Calculated properties

We ran r²SCAN+rVV10 on La5GeS4 (I4/m) and found that its volume of the unit cell (Z = 2) is 527.6 Å³ and its volume per atom is 26.38 Å³.

When Sc5IrNi4 (P4/mmm) is calculated with PET-OMat-S (machine-learned potential), the cell volume V is 160.7 Å³, the number of atoms in the cell is 10 and the volume per atom is 16.07 Å³.

When LiMnVS3 (R3c) is calculated with r2SCAN meta-GGA, the cell volume V (hexagonal axes) is 570.6 Å³, the number of formula units Z is 6 and the volume per atom is 15.85 Å³.

When BaBiO2F (#11) is calculated with r2SCAN meta-GGA, the unit cell volume is 218.0 Å³, the number of atoms in the cell is 10 and the volume per atom is 21.80 Å³.